Simulation summary

In the lab, CoSbSe (marcasite type, Pnnm) shows a density of 7.68 g/cm³ (298 K, X-ray density). At the DFT (r2SCAN) level, cubic CoSbSe (#198) shows an energy above the convex hull of 26 meV/atom, a cohesive energy of 3.54 eV/atom, a D_calc of 7.96 g cm⁻³ and an energy of formation including the spin-orbit interaction of -0.272 eV/atom.
According to MS1, Sc2YSe (R3m) has a formation energy of -0.8 eV/atom.
Measurements on Sb2S3 (Pnma) find a formation enthalpy of -36 kcal/mol (298 K). According to vdW-DF2, stibnite Sb2S3 (Pnma) has a formation energy of -0.3 eV/atom.
According to DFT (r2SCAN), YAlGe (Cmcm) has a second-order elastic constant C44 of 55.5 GPa, a second-order elastic constant C55 of 46.8 GPa and a second-order elastic constant C66 of 82.9 GPa.